Simulation summary

Task: estimate the r2SCAN+rVV10 result for LiHgCl₃ (#36).
Answer: m_e* 0.52 m0

Q: What does HSE06 hybrid DFT give for BaMgCdAs₂ (#67) (carriers: both)?
A: The HSE06 minimum same-k energy spacing from the lowest conduction band to the next near the conduction band minimum (up to 5 eV) is 0.37 eV, the smallest principal hole effective mass (HSE06) is 0.11 m0, the m_h* in the heaviest direction (HSE06) is 1.14 m0, the assured m*_DOS,h (HSE06) is 0.47 m0, the N_v*K* for holes (HSE06) is 2.3 and the assured p-type complexity factor at the HSE06 level is 2.3.

Q: What does r2SCAN with HSE06's shift give for melt-quenched amorphous HfO₂–ZrO₂–TiO₂ (47 mol% HfO₂, 31 mol% ZrO₂, 22 mol% TiO₂) (remark: a learned potential made the glass)?
A: The calculated Tauc band gap is 4.356 eV and the refractive index n at λ = 633 nm is 2.194.

Task: estimate the r2SCAN meta-GGA result for Nd₃SbO₇ (#63).
Answer: EFG tensor eigenvalue V_zz for Sb 14.3 ×10²¹ V/m², antimony electric field gradient (EFG) asymmetry parameter 0.29, size of the Sb NMR quadrupolar coupling C_Q 188 MHz and highest NQR transition frequency for Sb 55.6 MHz